formula & system & method & remark & result \\
\hline
non-crystalline O₀.₅₇₁₄In₀.₁₄₂₉Ga₀.₁₄₂₉Zn₀.₁₄₂₉ & Sr dopant on an In site & hybrid DFT (HSE06) & this method missed its lab check; a learned potential made the glass & standard deviation of the vertical 0 → -1 trap level above the valence band edge, taken over sites 0.30 eV \\
amorphous Al2SiO5 & Cr on Si's site & hybrid DFT (HSE06) & this method missed its lab check; a learned potential made the glass; HSE06 spreads holes too much in silica; often inside a band & standard deviation of the vertical 0 → +1 trap level above the valence band edge, taken over sites 0.23 eV; standard deviation of the vertical -1 → -2 trap level above the valence band edge, taken over sites 0.45 eV \\